La2AuZnAg2 (space group Cm) by r²SCAN (remark: doubtful: the cell and its end members may not have kept one structure) → energy of mixing from La2AuAg3 and La2AuZn3 in the Pmm2 structure -8.539 meV/atom